{"compound": "ScNiPtGa", "space_group": "P-3m1", "method": "r2SCAN", "states at the Fermi level [per eV per atom]": 0.58}